formula & symmetry & functional & result \\
\hline
trigonal Nb3TeI7 & P3m1 & HSE06+D3 & volume of the conventional unit cell (Z = 1) 327.8 Å³ \\
monoclinic Ba2Mg15Al2 & C2/m & r2SCAN+rVV10 & conventional cell volume (38 atoms) 952.7 Å³ \\
orthorhombic Hf3PN & Cmcm & r2SCAN & cell volume V 307.0 Å³; number of formula units Z 4 \\
ZrRuNiSi2 & I-4m2 & LDA & volume of the conventional unit cell (Z = 2) 139.7 Å³ \\
rhombohedral Li2BiNbO6 & R-3 & r2SCAN & unit cell volume (hexagonal axes) 335.2 Å³; number of formula units Z 3 \\
orthorhombic GdCuAl2 & Cmmm & r2SCAN & cell volume V 307.4 Å³; number of atoms in the cell 16 \\
cubic Rb2MnPdF6 & Fm-3m & r2SCAN+U & unit cell volume (40 atoms) 630.0 Å³; volume per atom 15.75 Å³ \\
EuO2 & C2/m & r2SCAN & unit cell volume 164.5 Å³; number of atoms in the cell 12; volume per atom 13.71 Å³ \\
GaAl2B2As5 & R3m & PBEsol & unit cell volume (hexagonal axes) 569.0 Å³; number of atoms in the cell 30 \\
hexagonal YCo3B2 & P6/mmm & LDA & unit-cell volume 61.44 Å³; number of formula units Z 1 \\
orthorhombic Sc3Si4Bi3 & Pmmn & r2SCAN+rVV10 & conventional cell volume (20 atoms) 426.8 Å³ \\
hexagonal Ta3V2N5 & P-6m2 & SevenNet-0 (machine-learned potential) & cell volume V (10 atoms) 102.0 Å³ \\
CoSi4 & I4/mmm & r2SCAN & unit-cell volume 139.3 Å³; number of atoms in the cell 10 \\
orthorhombic Zr3W2NiSi3 & Amm2 & r2SCAN & unit-cell volume (18 atoms) 290.9 Å³; volume per atom 16.16 Å³ \\
NiP2 & Pnnm & r2SCAN & unit-cell volume (6 atoms) 82.26 Å³ \\
triclinic LiCa7Fe8Te8O48 & P1 & r2SCAN+U & unit-cell volume (72 atoms) 906.5 Å³; volume per atom 12.59 Å³ \\
monoclinic MgCd(SCN)4 & Pc & r2SCAN & cell volume V 708.4 Å³; number of formula units Z 2; volume per atom 25.30 Å³ \\
CoIr3Sb4Te4 & R3 & HSE06 & cell volume (hexagonal axes, Z = 3) 773.7 Å³ \\
tetragonal Pb5MgSe3S3 & P4/mmm & PET-OMat-S (machine-learned potential) & volume of the unit cell (12 atoms) 329.0 Å³; volume per atom 27.42 Å³ \\
cubic Mg3ZnS4 & Pm-3m & PBEsol & volume of the conventional unit cell (8 atoms) 135.8 Å³ \\
LiSb4Te7 & P-3m1 & optB86b-vdW & unit cell volume (12 atoms) 369.8 Å³ \\
tetragonal ZrVCu2Pb4 & P4mm & PBEsol & conventional cell volume 164.6 Å³; number of formula units Z 1 \\
orthorhombic Zn8SSe2Te5 & Pmm2 & PET-OMAD-S+D3(BJ) (machine-learned potential) & unit cell volume 391.6 Å³; number of formula units Z 1 \\
tetragonal Sc3IrZn2 & P4/mmm & r2SCAN & unit-cell volume 107.1 Å³; number of atoms in the cell 6 \\
hexagonal Zr2ZnAl3 & P6_3/mmc & HSE06 & cell volume (12 atoms) 208.4 Å³ \\
monoclinic InGa3BNP4 & Cm & PBEsol & cell volume (Z = 2) 343.7 Å³; volume per atom 17.18 Å³ \\
C14H12N2O10Zn & P21/c & r2SCAN+rVV10 & cell volume (78 atoms) 714.5 Å³ \\
NaCl-type ThS & - & PBEsol & unit cell volume (Z = 4) 180.7 Å³ \\
rutile-type RuO2 & - & WC & cell volume V (Z = 2) 62.16 Å³ \\
tetragonal LaSc2Si3 & P4/mmm & PET-OMat-S (machine-learned potential) & conventional cell volume 120.7 Å³; number of formula units Z 1; volume per atom 20.12 Å³ \\
hexagonal TiBeSi & P-6m2 & r2SCAN & unit-cell volume (Z = 1) 37.83 Å³; volume per atom 12.61 Å³ \\
orthorhombic Cd2GaNO2 & Cmc2_1 & r2SCAN & volume of the conventional unit cell 348.4 Å³; number of formula units Z 4 \\